We ran r²SCAN on Mo₂Mn₄GaAl (R3̄m) and found that its cell volume V (hexagonal axes) is 345.8 Å³ and its number of atoms in the cell is 24.
When Ba₅Mo₂N₇ (P1̄) is calculated with r²SCAN, the cell volume (Z = 2) is 570.9 Å³.
When Sr₂CuSi₂O₇ (P4̄2₁m) is calculated with r²SCAN, the cell volume is 333.4 Å³ and the number of formula units Z is 2.
We ran GGA-PBEsol on Pb3CdS4 (C2/m) and found that its cell volume V (Z = 2) is 386.3 Å³.
When Ca4Cd3AuZn8 (Cm) is calculated with GGA-PBEsol, the conventional cell volume is 638.0 Å³, the number of atoms in the cell is 32 and the volume per atom is 19.94 Å³.
When Mn3Pb (Pm-3m) is calculated with PET-OMat-S (machine-learned potential) (remark: not the ground state), the volume of the conventional unit cell is 66.90 Å³ and the number of formula units Z is 1.
We ran r²SCAN on NaLaNi₃As₃O (P4/nmm) and found that its unit-cell volume is 603.7 Å³ and its number of formula units Z is 4.
When Sc₃AlN₄ (Pm3̄m) is calculated with r²SCAN, the conventional cell volume is 86.43 Å³, the number of formula units Z is 1 and the volume per atom is 10.80 Å³.
When rock-salt lanthanum arsenide is calculated with MACE-MPA-0 (machine-learned potential), the unit-cell volume (Z = 4) is 238.7 Å³ and the volume per atom is 29.84 Å³.
We ran PBE+D3(BJ) on Ga₂SeS (P6̄m2) and found that its unit cell volume is 183.7 Å³ and its number of formula units Z is 2.
We ran r²SCAN on B2 TiRu (Pm-3m) and found that its unit cell volume (2 atoms) is 28.83 Å³.
We ran r2SCAN+D3(BJ) on HfZr₂TiSe₈ (P2/m) and found that its cell volume V is 294.1 Å³, its number of atoms in the cell is 12 and its volume per atom is 24.51 Å³.
When MgZnCd2O4 (Cmc21) is calculated with CHGNet 0.3.0 (machine-learned potential), the unit cell volume is 464.5 Å³ and the number of atoms in the cell is 32.
We ran GGA-PBE on NbTiO₄ (I4̄m2) and found that its unit cell volume (12 atoms) is 150.4 Å³.
We ran PET-OMAD-S (machine-learned potential) on GaAl3P2Sb2 (R3m) and found that its conventional cell volume (hexagonal axes) is 586.6 Å³ and its number of formula units Z is 3.
We ran r²SCAN on Sc4BiS2 (Cmcm) and found that its volume of the conventional unit cell (Z = 4) is 583.8 Å³ and its volume per atom is 20.85 Å³.